DFT results

NiAl2 (P-62m), on the lattice of IrAl2
functional: MS-B86bl
density of states within about 0.2 eV of the Fermi level: 0.383 states/eV per atom